crystal	symmetry	case	method	defect formation energy E^f for a mid-gap Fermi level [eV]
Be2TeS	#122	interstitial hydrogen, in the growth limit that most favours this defect	r2SCAN with HSE06 band edges	2.15